Task: estimate the r²SCAN result for Sc3IrIn3Si2 (P-62m).
Answer: average Bader charge of Sc 1.53 e, average Bader charge of Ir -1.85 e, average Bader charge of In 0.10 e and average Bader charge of Si -1.52 e

Task: estimate the r²SCAN result for MnNiSb6 (C2/m).
Answer: average Bader charge of Mn 0.56 e, average Bader charge of Ni -0.23 e and average Bader charge of Sb -0.05 e

Task: estimate the r2SCAN+rVV10 result for ordered Na0.2Li0.8I (I4/mmm, No. 139).
Answer: average Bader charge of Na 0.85 e, average Bader charge of Li 0.91 e and average Bader charge of I -0.90 e

Task: estimate the r²SCAN result for ZrBi2CaO6 (R3, No. 146).
Answer: average Bader charge of Ca 1.59 e, average Bader charge of Bi 1.90 e, average Bader charge of Zr 2.62 e and average Bader charge of O -1.33 e

Q: What does r²SCAN give for Pd12Ga3Sn (P4/mmm)?
A: The average Bader charge of Pd is -0.25 e, the average Bader charge of Ga is 0.69 e and the average Bader charge of Sn is 0.89 e.

Task: estimate the r2SCAN+U result for PaAlCoO6 (P312, No. 149).
Answer: average Bader charge of Co 1.72 e, average Bader charge of Al 2.59 e, average Bader charge of Pa 3.09 e and average Bader charge of O -1.23 e

Q: What does r²SCAN give for Y2NCl3 (Pbcn, No. 60)?
A: The average Bader charge of Y is 2.10 e, the average Bader charge of N is -1.82 e and the average Bader charge of Cl is -0.79 e.

Q: What does r²SCAN give for TlScW2O8 (C2/c)?
A: The average Bader charge of Tl is 0.86 e, the average Bader charge of Sc is 2.19 e, the average Bader charge of W is 3.09 e and the average Bader charge of O is -1.15 e.

Task: estimate the r²SCAN result for Bi4NbTi4 (I4/m, No. 87).
Answer: average Bader charge of Ti 1.09 e, average Bader charge of Nb -0.21 e and average Bader charge of Bi -1.04 e

Task: estimate the r²SCAN result for Ru2TiSc2 (Cmmm, No. 65).
Answer: average Bader charge of Sc 1.16 e, average Bader charge of Ti 1.44 e and average Bader charge of Ru -1.88 e

Q: What does r²SCAN give for Al2AgPd9 (P4/mmm, No. 123)?
A: The average Bader charge of Pd is -0.42 e, the average Bader charge of Ag is 0.16 e and the average Bader charge of Al is 1.79 e.

Q: What does r²SCAN give for TiRh2Zn (P4/mmm)?
A: The average Bader charge of Ti is 1.55 e, the average Bader charge of Rh is -0.95 e and the average Bader charge of Zn is 0.35 e.

Q: What does r²SCAN give for GaCu5 (R32, No. 155)?
A: The average Bader charge of Cu is -0.05 e and the average Bader charge of Ga is 0.25 e.

Task: estimate the r2SCAN+rVV10 result for Bi5MgLa3 (P6_3/mcm, No. 193).
Answer: average Bader charge of La 1.42 e, average Bader charge of Mg 1.56 e and average Bader charge of Bi -1.16 e

Task: estimate the r²SCAN result for Ga2Co3Er (P6/mmm, No. 191).
Answer: average Bader charge of Er 1.58 e, average Bader charge of Co -0.44 e and average Bader charge of Ga -0.14 e

Q: What does r²SCAN give for LaRhPt (P-6m2)?
A: The average Bader charge of La is 1.68 e, the average Bader charge of Rh is -0.64 e and the average Bader charge of Pt is -1.04 e.

Task: estimate the r2SCAN+U result for K3PuCl6 (R-3).
Answer: average Bader charge of K 0.87 e, average Bader charge of Pu 2.07 e and average Bader charge of Cl -0.78 e

Task: estimate the r²SCAN result for TiK2HF7 (P2_1/m, No. 11).
Answer: average Bader charge of K 0.92 e, average Bader charge of Ti 2.54 e, average Bader charge of H 0.75 e and average Bader charge of F -0.73 e

Task: estimate the r²SCAN result for PdNi2Mg8 (C2/m, No. 12).
Answer: average Bader charge of Mg 1.41 e, average Bader charge of Ni -3.78 e and average Bader charge of Pd -3.74 e

Q: What does r2SCAN+rVV10 give for TlSbC2O6 (C2/c, No. 15)?
A: The average Bader charge of Tl is 0.84 e, the average Bader charge of Sb is 2.06 e, the average Bader charge of C is 2.32 e and the average Bader charge of O is -1.26 e.

Task: estimate the r²SCAN result for lithium lanthanum orthosilicate (P2_1/c, No. 14).
Answer: average Bader charge of Li 0.91 e, average Bader charge of La 2.21 e, average Bader charge of Si 3.30 e and average Bader charge of O -1.60 e

Task: estimate the r²SCAN result for AuPd2 (I4/mmm, No. 139).
Answer: average Bader charge of Pd 0.04 e and average Bader charge of Au -0.08 e

Q: What does r²SCAN give for In3PtIrY3 (P-6, No. 174)?
A: The average Bader charge of Y is 1.67 e, the average Bader charge of Ir is -1.97 e, the average Bader charge of Pt is -1.73 e and the average Bader charge of In is -0.44 e.

Q: What does r²SCAN give for GaRh2Ce2 (C2/c, No. 15)?
A: The average Bader charge of Ce is 1.31 e, the average Bader charge of Rh is -1.16 e and the average Bader charge of Ga is -0.29 e.